B2 cobalt aluminide (CoAl); PBE; direction-averaged CLTE at 300 K 9.885 ×10⁻⁶ K⁻¹; Grüneisen γ(300 K) 1.696; constant-pressure heat capacity at 300 K 44.50 J/(mol K); entropy at 298.15 K 43.92 J/(mol K) [measured: standard entropy = 54.4 J/(mol K) (cubic, 298 K)]
CaCdGe [P-62m]; PBEsol, quasi-harmonic to first order, at constant pressure; Cp at 300 K (PBEsol) 74.4 J/(mol K)